Calculated properties

* ScSi (Cmcm): r²SCAN absorption of a small sphere in water (400 to 700 nm) 14 μm²/μm³, absorption of a small sphere in water (700 to 1350 nm) 7.2 μm²/μm³
* Hg2KRb2Cl7 (I4/mmm, No. 139): r2SCAN+rVV10 mean electron effective mass 0.44 m_e
* MnZn2Se3 (Cc, No. 9): r2SCAN and PBEsol+U (remark: signs depend on the cell's orientation) piezoelectric stress coefficient (e31) -0.02 C/m², piezoelectric stress coefficient (e32) -0.03 C/m², piezoelectric stress coefficient (e33) 0.04 C/m², piezoelectric stress coefficient (e35) 0.01 C/m²
* Ni5Ca2Si4 (Fmmm, No. 69): r²SCAN permittivity at 633 nm (ε1) -2.1, permittivity at 633 nm (ε2) 10
* K3RbCs4Cl8 (R-3m, No. 166): r2SCAN+SOC valence spin splitting 0.00 meV, valence spin splitting coefficient α 0.00 eV Å, conduction spin splitting 0.00 meV, conduction spin splitting coefficient α 0.00 eV Å
* MgBa2As2 (Cmc21, No. 36), (010) face, Ba-terminated, with As beneath, from the bulk band edges: HSE surface ionization energy 3.13 eV
* BaWO4(001)/ZnAl2O4(100) stack: r2SCAN+rVV10 shortest distance across 1.87 Å, interface dipole -2.02 eV
* BeHg3Te4 (I-42m, No. 121): G0W0 from r2SCAN (with r2SCAN's spin-orbit coupling added) calculated least direct gap by G0W0 with spin-orbit coupling 0.65 eV, calculated excess of the least direct gap over the band gap by G0W0 with spin-orbit coupling 0.00 eV
* CsErZnSe3 (Cmcm): r2SCAN+rVV10 distance to the next valence band 0.07 eV
* AcMg2In2 (I4/mmm): r²SCAN interband ε2 (3 eV) 16, interband ε2 (5 eV) 3.9
* GaCa2SbSe5 (Cmc21, No. 36): r2SCAN+rVV10 elastic constant (C11) 102 GPa, elastic constant (C12) 27.6 GPa, elastic constant (C13) 33.9 GPa, elastic constant (C22) 70.8 GPa, elastic constant (C23) 39.3 GPa, elastic constant (C33) 70.7 GPa
* YbO2 (C2/m, No. 12): r²SCAN net magnetic moment 0.00 μB/atom
* WSr3O6 (P21/c, No. 14), point defect V(O): DD-RSH-CAM (remark: further charges may be stable; From another starting structure this defect rearranged the whole cell, so a lower form exists, its energies are upper limits, and its levels may be wrong) transition level above valence band (+2/+1) 4.57 eV, transition level below conduction band (+2/+1) 1.38 eV, transition level above valence band (+1/0) 5.02 eV
* Nb3Te5 (P1, No. 1): r2SCAN+rVV10 electrons per atom (filled shells, Nb 4d) 4.4, band centre from the Fermi level (filled shells, Nb 4d) -2.45 eV, electrons per atom (filled shells, Te 5s) 1.7, band centre from the Fermi level (filled shells, Te 5s) -11.66 eV, electrons per atom (filled shells, Te 5p) 4.2, band centre from the Fermi level (filled shells, Te 5p) -3.37 eV
* Ag2Zn6Al (C2/c): r²SCAN resistivity times mean free path along worst axis 20.0 ×10⁻¹⁶ Ω m²
* TaSe2 (P21/c): HSE (remark: doubtful) calculated smallest direct gap 0.756 eV
* ordered Cd0.75Hg0.25Se (P3m1, No. 156): GGA-PBEsol (remark: doubtful: the gap is so narrow that the bands may be crossed or inverted) calculated band gap 0.03 eV
* SnZr2Sc (Cmcm, No. 63): r²SCAN reflectance (450 nm) 49 %, reflectance (550 nm) 51 %, reflectance (633 nm) 56 %, reflectance (650 nm) 55 %
* In2CdPbCl6 (P4mm, No. 99): r2SCAN+rVV10 electron density of states mass 0.66 m_e, effective density of conduction states at 300 K 1.4e+19 per cm³, distance to the next conduction band 0.35 eV, hole mass 0.75 m_e, hole density of states mass 0.94 m_e, effective density of valence states at 300 K 2.3e+19 per cm³
* Sn2Zn2As3P (C2, No. 5): r2SCAN+rVV10 electrons per atom (filled shells, Zn 3d) 10, band centre from the valence band top (filled shells, Zn 3d) -7.03 eV, electrons per atom (filled shells, Sn 5s) 1.3, band centre from the valence band top (filled shells, Sn 5s) -8.25 eV, electrons per atom (filled shells, Sn 5p) 2.2, electrons per atom (filled shells, As 4s) 1.7
* SnCa6O8 (Fm-3m, No. 225): HSE formation energy -2.78 eV/atom
* Cd2Mg2TeSe3 (C2, No. 5): HSE bulk modulus 46 GPa
* Remeika phase Sn13Ir4Nd3 (Pm-3n, No. 223), recoil-free γ-ray resonance absorption by iridium-193: r²SCAN isomer shift against Ir metal (Ir) -0.60 mm/s
* MoHf5C6 (C2/m, No. 12): PET-OMAD-S (machine-learned potential) formation energy -0.86 eV/atom
* Pm-3m PrCd(110) on Fd-3m Si(110): r2SCAN+rVV10 with HSE06 band edges (remark: this method failed a lab check: a barrier's change between two metals on one substrate; 4f levels left out) electron barrier 0.473 eV, hole barrier 0.643 eV
* VMgF6 (R-3, No. 148): GGA-PBEsol (remark: doubtful: the cells may differ in a second way, such as a distortion that only some of them made, so their differences needn't come from the stated change) density of states within about 0.4 eV of the Fermi level 0.510 states/eV per atom
* SrMg7Ag5 (Imm2): r²SCAN states at the Fermi level 0.43 per eV per atom
* PtCoTeO6 (P42nm, No. 102): r2SCAN+U calculated least direct gap 1.00 eV, calculated band gap with spin-orbit coupling 0.89 eV
* monoclinic K2TeBr6 (P21/c, No. 14): r2SCAN+rVV10 shifted to the HSE06 gap refractive index at long wavelengths 2.19, electronic permittivity 4.79, refractive index at 589 nm 2.39, birefringence at long wavelengths 0.007, birefringence at 589 nm 0.008, Abbe number 6.5
* Ca2PtGe2 (P4/mbm): r²SCAN unscreened plasma energy of free electrons 3.22 eV, least unscreened plasma energy over polarisations 2.03 eV, lowest plasmon 14.66 eV, sunlight absorbed by an opaque piece 55 %, daylight through a 10 nm film 30 %, width of hyperbolic range 0.00 eV
* Ru5TaY2Si2 (P4/mbm, No. 127): r²SCAN states at Fermi level with spin-orbit coupling 0.29 per eV per atom, cohesive energy with spin-orbit coupling 6.28 eV/atom
* C12H11Cl3CoN6 (P-1), at 3 GPa: PBEsol+SOC net magnetic moment 0.09 μB/atom